Simulation summary

| compound | space group | system | method | remark | result |
|---|---|---|---|---|---|
| Cu1 S3 Tl1 Zr1 | Cmcm | CB electrons | r2SCAN+SOC | The undoped crystal's own electrons and holes change the coefficient by 10 μV/K or more up to 10¹⁹ per cm³ at 900 K, and the second set's often at heavier doping and lower temperature too. Those values hang on the gap, and on giving electrons and holes the same relaxation time. r2SCAN usually makes a gap too narrow | Seebeck coefficient at 300 K (doping 1e+18 per cm³) -572 μV/K; Seebeck coefficient at 300 K (doping 1e+19 per cm³) -377 μV/K; Seebeck coefficient at 300 K (doping 1e+20 per cm³) -206 μV/K; Seebeck coefficient at 300 K (doping 1e+21 per cm³) -62 μV/K |
| As2 K4 Zn1 | R-3m | V_Zn | r2SCAN+rVV10 with HSE06 band edges | - | transition level above valence band (+1/0) 0.79 eV; transition level below conduction band (+1/0) 0.64 eV |
| Pd1 Ti4 Zn5 | P4/mmm | - | r2SCAN meta-GGA | metallic, and in good metals electrons carry most of the heat | bulk over shear modulus 2.72; longitudinal sound speed 5.19 km/s; transverse sound speed 2.58 km/s; mean sound speed 2.89 km/s; Debye temperature 348 K; minimum lattice thermal conductivity 0.94 W/(m K) |
| H4 K2 Mg1 | I4/mmm | Sc_Mg, at the chemical potentials of the host's decomposition phases | r2SCAN with HSE06 band edges | - | formation energy with Fermi level at valence band top (charge +1) -1.55 eV; formation energy with Fermi level at valence band top (charge 0) 1.34 eV; formation energy with Fermi level at valence band top (charge -1) 5.67 eV; formation energy with Fermi level at valence band top (charge -2) 10.86 eV |